{"formula": "CaTa2O6", "sg": "Fm-3m", "xc": "DFT-r2SCAN", "NN Ta–O separation [angstrom]": 1.97, "NN Ca–O separation [angstrom]": 2.78}
{"formula": "C7H4CoO2S", "sg": "No. 15", "xc": "DFT-HSE06", "calculated Eg^dir [eV]": 3.11}
{"formula": "Sr2Pd3AgSb4", "sg": "P-4m2", "xc": "DFT-r2SCAN", "real part of the dielectric constant at a wavelength of 633 nm": -5.5, "imaginary part of the dielectric constant at a wavelength of 633 nm": 6.8}
{"formula": "sodium tetrathiotantalate", "sg": "No. 43", "xc": "DFT-r2SCAN", "distance to the convex hull [meV/atom]": 0.0, "cohesive energy Ec [eV atom⁻¹]": 4.23, "crystallographic density Dx [g/cm3]": 3.29, "ΔHf (incl. SOC) [eV atom⁻¹]": -1.354}
{"formula": "C16H20FeN14S2", "sg": "No. 2", "xc": "r2SCAN+rVV10", "me* at 20° from the ab-plane normal [m₀]": 13, "electron effective mass at 12° from the normal to the ac plane [m₀]": 24}
{"formula": "Sc8Ga2Si", "sg": "No. 12", "xc": "DFT-r2SCAN", "main component Vzz of the EFG tensor at Ga [×10²¹ V/m²]": 4.54, "asymmetry parameter η of the Ga EFG tensor": 0.15, "size of the Ga NMR quadrupolar coupling CQ [MHz]": 18.8, "frequency of the uppermost Ga NQR line [MHz]": 9.43, "main component Vzz of the EFG tensor at Si [×10²¹ V/m²]": 1.16, "asymmetry parameter η of the Si EFG tensor": 0.93}
{"formula": "scandium metaphosphate", "sg": "No. 9", "xc": "DFT-r2SCAN", "remark": "signs depend on the cell's orientation", "piezoelectric constant d11 [pC/N]": 0.5, "piezoelectric constant d12 [pC/N]": 1.5, "piezoelectric constant d13 [pC/N]": 0.7, "piezoelectric constant d15 [pC/N]": 0.7, "piezoelectric constant d24 [pC/N]": -2.3, "piezoelectric constant d26 [pC/N]": -0.5}
{"formula": "ordered Mg0.5Cd0.5Te", "sg": "No. 8", "case": "Te antisite on the Cd site, Wyckoff position 2a (0.75, 0, 0.25)", "xc": "r2SCAN+rVV10 with HSE06 band edges", "(+2/+1) thermodynamic transition level above the valence band edge [eV]": 0.28, "(+2/+1) thermodynamic transition level below the conduction band edge [eV]": 2.11, "(+1/0) thermodynamic transition level above the valence band edge [eV]": 0.71, "(+1/0) thermodynamic transition level below the conduction band edge [eV]": 1.68, "(0/−1) thermodynamic transition level above the valence band edge [eV]": 1.59, "(0/−1) thermodynamic transition level below the conduction band edge [eV]": 0.80}